Calculated properties

| compound | symmetry | theory | remark | result |
|---|---|---|---|---|
| LiZrIrSn | F-43m | DFT (LDA) | - | cell volume V 257.3 Å³; number of atoms in the cell 16 |
| CsGaS₆Sn₂ | P1 | r²SCAN+rVV10 | - | cell volume V 271.5 Å³; number of atoms in the cell 10 |
| CTi₂ | P3̄m1 | DFT-r2SCAN | - | cell volume V 39.84 Å³; number of formula units Z 1; volume per atom 13.28 Å³ |
| Mg₂Ni | I4/mcm | MACE-MPA-0 (machine-learned potential) | - | cell volume V (12 atoms) 208.2 Å³; volume per atom 17.35 Å³ |
| Fe₂MnPdPt₂ | P4mm | DFT-PBEsol | not the ground state | cell volume V (6 atoms) 81.98 Å³ |
| Au₂Sn₂Sr | P4/nmm | DFT-PBEsol | - | cell volume V (10 atoms) 245.5 Å³ |
| Au₂InLu | Fm3̄m | PET-OMAD-S (machine-learned potential) | - | cell volume V (16 atoms) 317.1 Å³; volume per atom 19.82 Å³ |
| Li2ZnSiS2Te2 | C2 | SG4 | - | cell volume V (Z = 2) 362.8 Å³ |
| AlLu₂O₇Ta | Cmcm | MACE-MPA-0 (machine-learned potential) | - | cell volume V (44 atoms) 540.6 Å³ |
| GeSi₅Y₄ | C2/m | DFT-r2SCAN | - | cell volume V 405.7 Å³; number of atoms in the cell 20 |
| CsMo₂O₈Tb | Pccm | r²SCAN+rVV10 | - | cell volume V (24 atoms) 378.2 Å³ |
| CdHgS₄Zn₂ | P3m1 | PET-OMAD-S (machine-learned potential) | - | cell volume V 176.0 Å³; number of formula units Z 1 |
| FLaTe | P6₃/mmc | DFT-r2SCAN | - | cell volume V (6 atoms) 146.0 Å³; volume per atom 24.34 Å³ |
| Gd2Mg2Ru | I4/mmm | DFT-r2SCAN | - | cell volume V 242.0 Å³; number of formula units Z 2 |
| double perovskite Ba₂CaO₆Te | - | HSEsol | - | cell volume V (40 atoms) 575.6 Å³; volume per atom 14.39 Å³ |
| Ni₃Ru₅ | Im3̄m | PET-OMat-S (machine-learned potential) | - | cell volume V 206.6 Å³; number of formula units Z 2; volume per atom 12.91 Å³ |
| As₂NiRb₂ | Cmcm | DFT-r2SCAN | - | cell volume V 615.6 Å³; number of atoms in the cell 20 |
| CsO₄RbSc₂ | P6̄m2 | AM05 | - | cell volume V (8 atoms) 121.8 Å³ |
| MnMo₂S₄ | C2/m | r²SCAN+rVV10 | - | cell volume V (14 atoms) 236.0 Å³ |
| ZrSiC2 | P3m1 | DFT-PBEsol | - | cell volume V 105.4 Å³; number of atoms in the cell 8 |
| AlB2-type GdSi₂ | - | DFT-PBE | - | cell volume V (3 atoms) 58.29 Å³ |
| Nb₂W₅ | R3̄m | r²SCAN+SOC | - | cell volume V (hexagonal axes) 344.9 Å³; number of atoms in the cell 21 |
| Ag₂BaF₈Ti | P2/m | DFT-PBEsol | - | cell volume V 188.4 Å³; number of atoms in the cell 12 |
| CsMgH3 | R-3m | DFT-r2SCAN | - | cell volume V (hexagonal axes) 748.3 Å³; number of atoms in the cell 45 |